Calculated properties

a learned potential predicts that (SiO2)0.824(La2O3)0.176 glass has a density ρ of 3.531 g/cc, an atom density of 66.655 atoms/nm³ and an average cation coordination of 4.871.

r²SCAN gives Hf2NbO6 (P63/mmc) a density ρ of 7.71 g/cc, a decomposition energy (negative if stable) of 244 meV per atom, a cohesion energy of 7.24 eV per atom and an electronic density of states at the Fermi level N(EF) of 0.19 per eV per atom.

r2SCAN+rVV10 predicts that MgZn4Se5 (I-4) has a density ρ of 4.89 g/cc, a decomposition energy (negative if stable) of 13 meV per atom and a cohesion energy of 3.15 eV per atom.

r²SCAN gives CaCuAs2 (Pnma) a density ρ of 5.28 g/cc, a decomposition energy (negative if stable) of 28 meV per atom, a cohesion energy of 3.61 eV per atom and an electronic density of states at the Fermi level N(EF) of 0.50 per eV per atom.